Simulation summary

Q: What does PBE give for Ba2LaNbO6 (space group C2/m)?
A: The cell volume V (20 atoms) is 330.0 Å³.

Q: What does r²SCAN give for InGa3B3As7 (space group R3m)?
A: The conventional cell volume (hexagonal axes) is 819.9 Å³ and the number of atoms in the cell is 42.

Task: estimate the r²SCAN result for orthorhombic Hf2 N1 Nb1 (space group Cmmm).
Answer: volume of the conventional unit cell 131.3 Å³, number of formula units Z 2 and volume per atom 16.41 Å³

Q: What does PBEsol give for cubic C6 Cs2 N6 Ru1 Zn1 (space group Fm-3m)?
A: The conventional cell volume is 1179 Å³, the number of formula units Z is 4 and the volume per atom is 18.42 Å³.

Task: estimate the r²SCAN result for cubic Cu1 Mo1 Ru2 (space group Fm-3m).
Answer: unit cell volume (16 atoms) 218.9 Å³

Task: estimate the CHGNet 0.3.0 (machine-learned potential) result for hexagonal Fe2 O9 Se3 (space group P63/m) (remark: not the ground state).
Answer: cell volume (Z = 2) 432.6 Å³ and volume per atom 15.45 Å³

Q: What does r²SCAN give for monoclinic N1 Nd5 Se4 (space group P21/m)?
A: The volume of the unit cell is 493.6 Å³, the number of atoms in the cell is 20 and the volume per atom is 24.68 Å³.

Task: estimate the r²SCAN result for monoclinic Cu1 F4 Pd1 (space group C2/m).
Answer: conventional cell volume (Z = 2) 153.2 Å³

Task: estimate the PET-OMat-S (machine-learned potential) result for tetragonal Au5 Co1 Cu2 Sc8 (space group I4/mmm).
Answer: conventional cell volume (Z = 2) 595.0 Å³

Q: What does AM05 give for rock-salt TiC (space group Fm-3m)?
A: The volume of the conventional unit cell is 78.91 Å³ and the number of formula units Z is 4.

Q: What does rVV10 give for monoclinic As1 O6 Sb1 U1 (space group Cm)?
A: The conventional cell volume (18 atoms) is 264.9 Å³.

Q: What does r²SCAN+SOC give for tetragonal Cd2 Ge2 Sr1 (space group I4/mmm)?
A: The conventional cell volume (10 atoms) is 239.0 Å³.